First-principles data

Formula & Space group & Method & Result \\
\hline
AuAlS2 & P-3m1 & MACE-MPA-0 (machine-learned potential) & conventional cell volume (Z = 1) 70.22 Å³ \\
HfTi$_2$MoO$_8$ & Imm2 & r²SCAN & unit-cell volume 268.6 Å³; number of formula units Z 2 \\
VNi4Ga3 & P4/mmm & r²SCAN & unit cell volume 95.84 Å³; number of atoms in the cell 8 \\
CoTiO3 & R-3 & r²SCAN & conventional cell volume (hexagonal axes, 30 atoms) 305.7 Å³; volume per atom 10.19 Å³ \\
Ba$_4$SnGe$_3$O$_{12}$ & P1 & SevenNet-0+D3(BJ) (machine-learned potential) & cell volume V 352.5 Å³; number of formula units Z 1; volume per atom 17.63 Å³ \\
Ag$_3$CuIn$_2$ & Amm2 & PBEsol & volume of the unit cell 208.9 Å³; number of formula units Z 2 \\
K3MgIrH6 & P312 & r²SCAN & unit cell volume 272.6 Å³; number of formula units Z 1; volume per atom 24.78 Å³ \\
Ti$_2$VSbN & Cmcm & r²SCAN & cell volume 291.2 Å³; number of formula units Z 4 \\
Ni$_4$SiGeO$_8$ & F$\bar{4}$3m & PET-OMat-S (machine-learned potential) & unit cell volume 555.0 Å³; number of atoms in the cell 56; volume per atom 9.911 Å³ \\
Ba4Hf3O10 & I4/mmm & r2SCAN+D3(BJ)-ATM+SOC & volume of the unit cell 522.2 Å³; number of atoms in the cell 34; volume per atom 15.36 Å³ \\
Cd3Al & P4/mmm & LDA & volume of the unit cell (4 atoms) 78.23 Å³ \\
ZrV$_5$W$_2$ & I4/mmm & r²SCAN & unit cell volume 238.2 Å³; number of atoms in the cell 16 \\